First-principles data

Crystal  Space group  System  Functional  Remark  a-axis κph within one 100 nm crystallite [W/m-K]  κL ∥ b (within one 100 nm grain) [W/m-K]  Lattice thermal conductivity along the c axis within a single 100 nm grain [W/m-K]
tetragonal AgBS₂  I4̄2d  at a temperature of 600 K  r²SCAN  -  1.4  1.4  1.3
trigonal SrZn₂N₂  P3̄m1  at a temperature of 300 K  r²SCAN  -  5.7  5.7  6.3
YAgTe2  P3m1  at 300 K  r2SCAN+rVV10  -  0.79  0.79  0.47
monoclinic PdGeSeS₂  C2/m  at a temperature of 300 K  r2SCAN+rVV10  -  1.1  21  0.93
Cs2AgNbS4  Fddd  at 300 K  r2SCAN+rVV10  -  0.71  0.32  0.28
CuCoGaO4  Imma  at 300 K  r2SCAN+U  -  12  12  11
hexagonal CsTlY₂S₄  P6̄m2  at a temperature of 300 K  r2SCAN+rVV10  -  2.7  2.7  0.62
triclinic CsMnS₃  P1̄  at a temperature of 300 K  r2SCAN+rVV10  metallic, and in good metals electrons carry most of the heat; the lattice part leaves out scattering by electrons, so may be too high  0.97  0.60  0.41